Simulation summary

At the HSE level, TaHg2OF5 in P-1 shows a calculated E_g (direct) of 4.30 eV.